When NiIrO4 (space group Cmmm) is calculated with DFT-r2SCAN, the formation energy is -0.96 eV per atom.

We ran DFT-r2SCAN on Al₂₂Mg₇O₄₀ (space group Cm) (remark: signs depend on the cell's orientation) and found that its piezoelectric strain coefficient (d11) is -0.3 pC/N, its piezoelectric strain coefficient (d12) is 0.3 pC/N, its piezoelectric strain coefficient (d13) is -0.2 pC/N, its piezoelectric strain coefficient (d15) is 0.0 pC/N, its piezoelectric strain coefficient (d24) is 0.3 pC/N and its piezoelectric strain coefficient (d26) is 0.6 pC/N.

When Ni₂Pt₃Rh₃ (space group Pmmm) is calculated with DFT-r2SCAN, the formation energy is -0.05 eV per atom.

We ran DFT-PBEsol on Cd₄S₃Se₂Sr (space group Immm) (remark: doubtful) and found that its mean electronic relative permittivity is 9.545 and its long-wavelength refractive index (mean over directions) is 3.090.